First-principles data

LiNbRhIn [F-43m] / MACE-MPA-0 (machine-learned potential) / volume per atom: 15.9 Å^3/atom
ZrVMo2N4 [P2/m] / PET-OMat-S (machine-learned potential) / volume per atom: 10.3 Å^3/atom
L12 FePd3 [Pm-3m] / r2SCAN / volume per atom: 14.4 Å^3/atom
Pb3SnSSe3 [Cm] / PBEsol / volume per atom: 27.2 Å^3/atom
Ba4Zr3TiO12 [P4/mmm], at 6 GPa / PET-MAD-S 1.6 (machine-learned potential) / volume per atom: 13.8 Å^3/atom
Sb3O4F [Cc] / r2SCAN+rVV10 / volume per atom: 16.9 Å^3/atom
Sr11GaSb9 [Iba2] / r2SCAN+rVV10 / volume per atom: 33.8 Å^3/atom
Pt2Al3 [P-3m1], +1.2% uniaxial strain along [0001] / PET-OMat-S (machine-learned potential) / volume per atom: 16.4 Å^3/atom
RbKHfO3 [C2/c] / r2SCAN / volume per atom: 19.1 Å^3/atom
Hf2ZnN [R-3m], +1.2% biaxial strain in the (0001) plane / MS-B86bl / volume per atom: 15.5 Å^3/atom
Ti6CrSb2 [Amm2], at 9 GPa / PET-OMAD-S (machine-learned potential) / volume per atom: 16.0 Å^3/atom
MgHg2S3 [Cc], +2.4% uniaxial strain along [010] / PBEsol+D3(BJ) / volume per atom: 24.0 Å^3/atom